- GaB4As5 (Cm): PBEsol unit cell volume 301.7 Å³, number of atoms in the cell 20
- TiRuFeGe (F-43m): MACE-MPA-0 (machine-learned potential) cell volume V (16 atoms) 209.8 Å³
- GeSi3C3Sn (Pmm2): PET-OMAD-S (machine-learned potential) cell volume (Z = 1) 108.7 Å³
- NiAgAl2 (R-3m): WC volume of the conventional unit cell (hexagonal axes) 170.7 Å³, number of atoms in the cell 12, volume per atom 14.22 Å³
- RbHgF3 (Pm-3m): RPBE unit-cell volume 101.2 Å³, number of atoms in the cell 5, volume per atom 20.24 Å³
- TaRhSi (P21/m): r2SCAN unit cell volume 261.7 Å³, number of formula units Z 6
- YSc3Al4 (Pmma): r2SCAN cell volume 324.8 Å³, number of formula units Z 2
- Mn4Ge (I4/m): r2SCAN unit cell volume (10 atoms) 142.3 Å³, volume per atom 14.23 Å³
- AuCu3Sn4 (C2): LDA cell volume V (Z = 4) 601.0 Å³, volume per atom 18.78 Å³
- AgCuAl (I4mm): HSE06 unit cell volume (6 atoms) 87.82 Å³, volume per atom 14.64 Å³
- Li4HfS4 (I-42m): HSE06 cell volume V (Z = 2) 393.9 Å³
- Cs4TlBr5 (R-3m): r2SCAN+rVV10 unit cell volume (hexagonal axes) 1112 Å³, number of formula units Z 3, volume per atom 37.07 Å³